crystal  space group  theory  result
ordered Sc0.25Al0.75N  Cm  HSE06  calculated minimum direct band gap 5.11 eV
RbK2AcF6  C2/m  HSE06  calculated minimum direct band gap 7.40 eV; calculated fundamental gap including spin–orbit effects 7.17 eV; calculated direct band gap with SOC 7.17 eV
KTh2V3O12  C2/c  HSE06  calculated minimum direct band gap 4.99 eV; calculated fundamental gap including spin–orbit effects 4.94 eV; calculated direct band gap with SOC 4.99 eV
Ba2PtAmO6  C2/m  HSE06  calculated minimum direct band gap 2.13 eV